Simulation summary

r2SCAN+rVV10 gives Cu3TaTe2Se2 [Cmm2] a cv at 298 K of 0.243 J g⁻¹ K⁻¹.

DFT (r2SCAN) predicts that NiIrSn2 [Pnnm, orthorhombic] has a calculated band gap of 0.00 eV.

r2SCAN+rVV10 predicts that Ba3MgUS6 [R-3c, rhombohedral] (at T = 600 K) has a lattice thermal conductivity κL in the a direction of 1.0 W/(m·K), a phonon thermal conductivity along b of 1.0 W/(m·K) and a c-axis phonon thermal conductivity kph of 1.3 W/(m·K).

DFT (r2SCAN) gives HfNi2Si2 [I4/mmm, tetragonal] (uniaxially strained by -2% along [001]) a near-Fermi-level density of states (DOS, window half-width ≈ 0.2 eV) of 0.460 states/eV per atom, a direction-averaged Drude plasma frequency of 5.595 eV, an ab-plane unscreened plasma frequency of 4.925 eV, a Drude plasma energy ħω_p along the c axis of 6.736 eV, an orientation-averaged ρλ product of 9.625 10⁻¹⁶ Ω m² and a resistivity–mean free path product in the basal plane of 11.61 10⁻¹⁶ Ω m².